Sn6SiGe3 in R3m by PET-OMAD-S (machine-learned potential) => volume of the unit cell (hexagonal axes) 881.6 Å³, number of formula units Z 3
Pd3 Sn4 in C2/m by r²SCAN => volume of the unit cell (14 atoms) 288.3 Å³